Simulation summary

Q: What does r²SCAN give for monoclinic Na₂Mg(N₃)₄ [No. 10]?
A: The volume is 14 Å³/atom.

Q: What does r²SCAN give for hcp Y [P63/mmc] (+1.5% biaxial strain in the (0001) plane, other dimensions held)?
A: The lowest optical phonon at the zone centre (negative if imaginary) is 87.47 cm⁻¹, the resistivity from phonons at 300 K (in the basal plane) is 84.68 μΩ cm, the resistivity from phonons at 300 K (along c) is 33.76 μΩ cm, the electron-phonon coupling constant λ is 0.637 and the electrons' mean free path at 300 K is 2.175 nm.
Experimentally, unstrained Y (α, P63/mmc) has a resistivity of 35.5 μΩ cm (single crystal, along c, 298 K) and an electron–phonon coupling constant of 0.3. Experimentally, unstrained Y (α, hcp, P63/mmc) has a resistivity of 72 μΩ cm (in the basal plane, 298 K).